DFT results

We ran r2SCAN with independent particles and HSE06's gap, at long wavelengths on the barium copper scandium oxide Ba$_{2}$CuScO$_{4}$ (P4/mmm, no. 123) (gap: HSE06, wavelength: 589, thickness: 500) and found that its long-wave refractive index by independent particles is 2.03 and its long-wave birefringence by independent particles is 0.010.
We ran HSE06 on stannite Cu$_{2}$CdSnS$_{4}$ (uniaxial strain ∥ [100]: -1%) and found that its calculated smallest direct gap is 1.254 eV, its energy relative to the unstrained cell is 0.304 meV/atom and its uniaxial stress, positive in tension is -0.428 GPa. Experiment gives unstrained Cu2CdSnS4 (stannite, I-42m) a band gap of 1.24 eV (300 K, direct, average or recommended value).